| formula | symmetry | case | method | calculated energy gap [eV] |
|---|---|---|---|---|
| CdS0.629Se0.371 | No. 216 | substitutionally disordered alloy | HSE06 | 1.87 |